Y6In2Al (P-62m) / r2SCAN meta-GGA / resistivity times mean free path along worst axis: 132 ×10⁻¹⁶ Ω m² / spin polarisation of current: 36 %
Ga5Ge (Cmmm) / r2SCAN meta-GGA / resistivity times mean free path along worst axis: 7.00 ×10⁻¹⁶ Ω m²
monoclinic BiCuY4 (P21/m) / r2SCAN meta-GGA / resistivity times mean free path along worst axis: 47.2 ×10⁻¹⁶ Ω m² / spin polarisation of current: -7 %
BaCaZn (P4/nmm) / r2SCAN+rVV10 / resistivity times mean free path along worst axis: 32.9 ×10⁻¹⁶ Ω m² / spin polarisation of current: -6 %
tetragonal CoMnSi2Zr (I-4m2) / r2SCAN meta-GGA / resistivity times mean free path along worst axis: 19.2 ×10⁻¹⁶ Ω m² / spin polarisation of current: 50 %
monoclinic Ir8MnRh2 (C2/m) / r2SCAN meta-GGA / resistivity times mean free path along worst axis: 10.3 ×10⁻¹⁶ Ω m² / spin polarisation of current: 20 %
monoclinic As2Pd8Zn (Cm) / r2SCAN meta-GGA / resistivity times mean free path along worst axis: 18.5 ×10⁻¹⁶ Ω m²
trigonal Mg4Pd2Zn3 (P-3m1) / r2SCAN meta-GGA / resistivity times mean free path along worst axis: 13.1 ×10⁻¹⁶ Ω m²
La3Ru3Zn8 (Immm) / r2SCAN meta-GGA / resistivity times mean free path along worst axis: 29.4 ×10⁻¹⁶ Ω m²
monoclinic Ca2RhSn2 (C2/m) / r2SCAN meta-GGA / resistivity times mean free path along worst axis: 38.6 ×10⁻¹⁶ Ω m²
tetragonal Au8CaPt4 (I4/mmm) / r2SCAN meta-GGA / resistivity times mean free path along worst axis: 14.2 ×10⁻¹⁶ Ω m²
monoclinic Bi4NiPd2 (C2/m) / r2SCAN meta-GGA / resistivity times mean free path along worst axis: 16.5 ×10⁻¹⁶ Ω m²
ScMnPd2 (P4/mmm) / r2SCAN meta-GGA / resistivity times mean free path along worst axis: 16.3 ×10⁻¹⁶ Ω m²
orthorhombic Mo5SnV6 (Immm) / r2SCAN meta-GGA / resistivity times mean free path along worst axis: 16.8 ×10⁻¹⁶ Ω m²
trigonal Ni6ZnZr2 (P-3m1) / r2SCAN meta-GGA / resistivity times mean free path along worst axis: 19.2 ×10⁻¹⁶ Ω m²
tetragonal AsPd3 (I-4) / r2SCAN meta-GGA / resistivity times mean free path along worst axis: 34.4 ×10⁻¹⁶ Ω m²
tetragonal Ag2CaMg (P4/mmm) / r2SCAN meta-GGA / resistivity times mean free path along worst axis: 12.3 ×10⁻¹⁶ Ω m²
hexagonal GaScZr (P63/mmc) / r2SCAN meta-GGA / resistivity times mean free path along worst axis: 40.1 ×10⁻¹⁶ Ω m²
tetragonal Ca2MgPt3Si4 (P-4m2) / r2SCAN meta-GGA / resistivity times mean free path along worst axis: 21.0 ×10⁻¹⁶ Ω m²
rhombohedral Cr2Fe3Ge2 (R3m) / r2SCAN meta-GGA / resistivity times mean free path along worst axis: 62.8 ×10⁻¹⁶ Ω m² / spin polarisation of current: 81 %
tetragonal NbNi14Sc (P4/mmm) / r2SCAN meta-GGA / resistivity times mean free path along worst axis: 22.2 ×10⁻¹⁶ Ω m² / spin polarisation of current: 44 %
monoclinic CS5Y6 (C2/m) / r2SCAN meta-GGA / resistivity times mean free path along worst axis: 20.1 ×10⁻¹⁶ Ω m²
YFeAl5 (P4/mmm) / r2SCAN meta-GGA / resistivity times mean free path along worst axis: 31.5 ×10⁻¹⁶ Ω m²
tetragonal Nb5VW2 (I4/mmm) / r2SCAN meta-GGA / resistivity times mean free path along worst axis: 8.94 ×10⁻¹⁶ Ω m²
orthorhombic AuMg2Y (Cmcm) / r2SCAN meta-GGA / resistivity times mean free path along worst axis: 20.7 ×10⁻¹⁶ Ω m²
Nb2V4Au3C3 (C2/c) / r2SCAN meta-GGA / resistivity times mean free path along worst axis: 19.8 ×10⁻¹⁶ Ω m²
Nb2Co3Rh3 (Pmmm) / r2SCAN meta-GGA / resistivity times mean free path along worst axis: 19.0 ×10⁻¹⁶ Ω m² / spin polarisation of current: -30 %
orthorhombic GaMg6Pt5 (Immm) / r2SCAN meta-GGA / resistivity times mean free path along worst axis: 20.2 ×10⁻¹⁶ Ω m²
orthorhombic BiNiTe (Pmn21) / r2SCAN meta-GGA / resistivity times mean free path along worst axis: 16.7 ×10⁻¹⁶ Ω m²
tetragonal As2RuSr (P4/nmm) / r2SCAN meta-GGA / resistivity times mean free path along worst axis: 502 ×10⁻¹⁶ Ω m²
orthorhombic CuMn5Pt6 (Immm) / r2SCAN meta-GGA / resistivity times mean free path along worst axis: 45.8 ×10⁻¹⁶ Ω m²
YPt3Ga2 (P6/mmm) / r2SCAN meta-GGA / resistivity times mean free path along worst axis: 26.9 ×10⁻¹⁶ Ω m²